Simulation summary

1. orthorhombic La6Co2Cu in Immm: r²SCAN cell volume per atom 27.4 Å3/atom
2. Ca2As in I4/mmm, (101) surface: r²SCAN WF 2.40 eV
3. RbCuPaS3 in Cmcm: r2SCAN+rVV10 Pa-projected spin moment magnitude from a calculation with spin-orbit coupling 0.83 μ_B
4. monoclinic BaFe2(SeO3)4 in P2/c: r2SCAN+U electron effective mass for density of states calculations 12 mₑ, electron effective density of states (Nc) at 300 K 1e+21 cm^-3, ΔE to next CB (same spin) 0.00 eV, hole eff. mass 6.4 mₑ, m_dh* 9.0 mₑ, effective valence band density of states (300 K) 6.8e+20 cm^-3